Within r²SCAN+U, tetragonal Li₂MnSnO₄ (No. 119) is found to have a volume of the unit cell (16 atoms) of 166.4 Å³ and a volume per atom of 10.40 Å³. trigonal NiCuAl₃ (No. 156) was studied in PET-OMat-S (machine-learned potential), where its volume of the unit cell equals 71.24 Å³ and its number of atoms in the cell equals 5.